Simulation summary

According to DFT-r2SCAN, cubic Y6MnS8 (Fm-3m, #225) has an enthalpy of formation of -2.19 eV/atom.
According to DFT-HSE06, orthorhombic NiRuCu3 (Imm2, #44) (remark: doubtful: it includes the strain energy of another functional's geometry) has an enthalpy of formation of 0.20 eV/atom.
According to DFT-HSE06, hexagonal Pr2O3 has an enthalpy of formation of -3.38 eV/atom. Experiment gives Pr2O3 (P-3m1) a formation enthalpy of -436.3 kcal/mol (La2O3 type, 298 K).
At the DFT-r2SCAN level, rhombohedral In6Si5 (R-3c, #167) shows an enthalpy of formation of 0.23 eV/atom.
At the DFT-r2SCAN level, tetragonal La5AuIn4 (P4/mmm, #123) shows an enthalpy of formation of -0.67 eV/atom.
According to r²SCAN+rVV10, tetragonal Hg(CN)2 (I-42d, #122) has an enthalpy of formation of 0.57 eV/atom. Experimentally, it has a formation enthalpy of 62.5 kcal/mol (298 K).
According to DFT-r2SCAN, tetragonal Sr2Ni4GeP3 (P-4m2, #115) has an enthalpy of formation of -0.73 eV/atom.
At the PBEsol+D3(BJ) level, CsLiTeSe (P3m1) (remark: doubtful: it includes the strain energy of another functional's geometry) shows an enthalpy of formation of -0.77 eV/atom.
At the DFT-r2SCAN level, Zr2S (P63/mmc) shows an enthalpy of formation of -1.25 eV/atom.
At the r²SCAN+rVV10 level, trigonal Sn2SiGe3 (P3m1, #156) shows an enthalpy of formation of 0.09 eV/atom.
At the DFT-r2SCAN level, monoclinic Na2CaPaS4 (P2/m, #10) shows an enthalpy of formation of -1.92 eV/atom.
According to HSE06+D3, orthorhombic KCl (Cmcm, #63) has an enthalpy of formation of -2.21 eV/atom. When KCl (sylvite, Fm-3m) is measured, the formation enthalpy is -435.9 kJ/mol (298 K).